InVO4 (P21/m, monoclinic)
functional: r²SCAN+U
unit cell volume: 152.4 Å³
number of formula units Z: 2